DFT results

formula & symmetry & case & observed & method & result \\
\hline
KBiGeS4 & P21/c & - & KBiGeS4 (monoclinic): density 4.045 g/cm³ (calculated from X-ray cell) & r2SCAN+rVV10 & shear modulus G 15.3 GPa; elastic modulus 37.5 GPa; Poisson ratio (ν) 0.22; density 4.12 g/cc; bulk modulus 22.0 GPa; universal anisotropy 0.84 \\
Li2RhAl & F-43m & (110) surface, ending in Li2RhAl over Li2RhAl & - & DFT-r2SCAN & electron work function 3.8 eV \\
MgYAuCu(110) slab & F$\bar{4}$3m & thickness t = 4.7 Å & - & DFT-PBEsol & electron work function 3.3 eV \\
TiV5C3 & C2/m & - & - & DFT-r2SCAN & average net Bader charge per Ti atom 1.41 e; average net Bader charge per V atom 0.98 e; average net Bader charge per C atom -2.10 e \\
Eu4As2O & I4/mmm & - & - & DFT-r2SCAN & shear modulus G 35 GPa; elastic modulus 87 GPa \\
KCmTe$_2$ & R$\bar{3}$m & - & - & r2SCAN+rVV10 & m$_n$* parallel to the (001) plane 0.49 m_0; electron effective mass m$_e$* along the c direction 0.96 m_0 \\
KLiAgSbS$_4$ & I$\bar{4}$ & - & - & r2SCAN+rVV10 & atomic volume 24 Å3/atom \\
Bi$_2$Pt$_2$O$_7$ & Fd$\bar{3}$m & bismuth-on-platinum antisite (Bi$_{Pt}$) & - & r2SCAN with HSE06 band edges & (0/−1) thermodynamic transition level below the conduction band edge 1.04 eV \\
Ag$_2$Au$_9$Al$_4$ & P$\bar{3}$m1 & - & - & DFT-r2SCAN & atomic volume 18 Å3/atom \\
Pd$_2$Se & C2/c & - & - & DFT-r2SCAN & shear modulus G 28.0 GPa; elastic modulus 78.3 GPa; Poisson ratio (ν) 0.40; density 9.78 g/cc; bulk modulus 126 GPa; universal anisotropy 3.9 \\
Pb4TiO6 & Cc & - & - & DFT-r2SCAN & theoretical lowest direct energy gap with spin–orbit effects 2.57 eV \\
AgBiTi$_2$O$_6$ & R3 & - & - & r2SCAN with the gap of HSE06, with independent particles & imaginary refractive index k of the film at 248 nm 0.80; thin-film refractive index (n) at λ = 248 nm 3.03 \\
La$_2$YAu$_2$Zn$_2$Si$_4$ & Immm & - & - & DFT-r2SCAN & La 5d PDOS at E$_F$ (states/eV/La atom) 0.66; La 4f PDOS at E$_F$ (states/eV/La atom) 0.079; Y 4d PDOS at E$_F$ (states/eV/Y atom) 0.93; Au 5d PDOS at E$_F$ (states/eV/Au atom) 0.11; Zn 3d PDOS at E$_F$ (states/eV/Zn atom) 0.017; Si 3p PDOS at E$_F$ (states/eV/Si atom) 0.21 \\
ZnHg2SSe2 & Cmc21 & - & - & DFT-PBEsol & Hill shear modulus 18.40 GPa; E$_{VRH}$ 49.96 GPa; Poisson's ratio from the Hill-averaged bulk and shear moduli 0.357; v$_L$ (polycrystal) 3.402 km/s; aggregate shear-wave velocity V$_S$ 1.602 km/s; θ$_D$ from the mean sound velocity 182.7 K \\
Tl$_2$Cr$_3$S$_6$ & C2/m & - & - & DFT-r2SCAN & absolute value of the spin moment μ$_S$ at the Cr site (SOC included) 2.71 μ_B; spin contribution to the total magnetic moment with SOC 8.18 μB per formula unit \\
Mg$_3$Sb$_2$ & Fdd2 & - & Mg3Sb2 (hexagonal, P-3m1): band gap 0.82 eV & r2SCAN+rVV10 & theoretical E$_{gap}$ 0.5 eV \\